DFT results

r²SCAN's bands fitted to HSE06's (with spin-orbit coupling) run on CaSn4Te5 (R-3m), temperature: 900, bands: hse06, carriers: electrons, doping: 19 finished: bandgap of the input band structure (HSE06 with SOC) = 0.35 eV
r²SCAN's bands fitted to HSE06's (with spin-orbit coupling) run on In2CaP2 (P63/mmc) finished: bandgap of the input band structure (HSE06 with SOC) = 1.16 eV
r²SCAN's bands fitted to HSE06's (with spin-orbit coupling) run on HfSe2 (P-3m1), temperature: 600, bands: hse06, carriers: holes, doping: 19 finished: bandgap of the input band structure (HSE06 with SOC) = 0.65 eV
r²SCAN's bands fitted to HSE06's (with spin-orbit coupling) run on 2H-SnS2 finished: bandgap of the input band structure (HSE06 with SOC) = 2.19 eV